DFT results

MoCrN (P4/nmm) | MACE-MPA-0 (machine-learned potential) | unit cell volume (Z = 2) 65.03 Å³ | volume per atom 10.84 Å³
pyrite-type RuS2 | rev-vdW-DF2 | unit cell volume 178.5 Å³ | number of atoms in the cell 12 | volume per atom 14.88 Å³
VON (P4/nmm) | r²SCAN+D4 | unit-cell volume (Z = 2) 70.32 Å³ | volume per atom 11.72 Å³
AuAg12In3 (Pmmm) | DFT-PBEsol | volume of the conventional unit cell 279.5 Å³ | number of atoms in the cell 16 | volume per atom 17.47 Å³
Al1 Au1 B4 (No. 191) | MS2 | conventional cell volume (6 atoms) 56.70 Å³
Co2TaNb5S12 (P321) | DFT-PBEsol | cell volume 319.3 Å³ | number of formula units Z 1
Al2 As4 In3 Sb1 (No. 160) | vdW-DF2 | conventional cell volume (hexagonal axes, 30 atoms) 920.8 Å³ | volume per atom 30.69 Å³
rhombohedral KO3I | DFT-PBEsol | cell volume (hexagonal axes) 255.3 Å³ | number of atoms in the cell 15 | volume per atom 17.02 Å³